In2Au6Ti (C2/m, monoclinic) by DFT-r2SCAN → real part ε1 of the complex permittivity for 633 nm light -9.2, imaginary part of the dielectric constant at a wavelength of 633 nm 31
Na2PbPuS4 (P2/m) by DFT-r2SCAN → hull distance 20 meV per atom, cohesive energy of the solid 3.92 eV atom⁻¹, density 5.37 g/cm³, formation energy E_f calculated with spin–orbit coupling (SOC) -1.393 eV atom⁻¹
fergusonite lanthanum niobate, native O interstitial by DFT-HSE06 → (+2/0) defect level above the top of the valence band 1.17 eV, (+2/0) defect level below the bottom of the conduction band 4.20 eV, (0/-2) defect level above the top of the valence band 2.51 eV, (0/-2) defect level below the bottom of the conduction band 2.85 eV
CuLaCaAsP (Cm, monoclinic) by DFT-HSE06 → calculated Eg^dir 1.456 eV
La4SiPSe2 (P2/m) by r2SCAN+rVV10 (remark: metallic, and in good metals electrons carry most of the heat) → B/G 1.71, vl 4.74 km s⁻¹, S-wave velocity VS 2.72 km s⁻¹, Debye-averaged speed of sound 3.02 km s⁻¹, Debye temperature θD 294 K, minimum lattice thermal conductivity κ_min 0.60 W m-1 K-1
delafossite CuScO2 (R-3m), (01-12) surface by the study of adsorption in HSE06 (starting from r2SCAN's structures) → DFT-HSE06 adsorption energy of atomic hydrogen 1.19 eV
C16H19NO3S (P2_1, monoclinic) by r2SCAN+rVV10 → per-atom electron population of the occupied N(2p) states 3.5, mean energy of the filled nitrogen 2p states measured from the valence band edge -4.35 eV, per-atom electron population of the occupied S(3p) states 1.5, mean energy of the filled sulfur 3p states measured from the valence band edge -7.31 eV
Ga6Ni5 (P-3m1, trigonal) by DFT-r2SCAN → bulk modulus K 158 GPa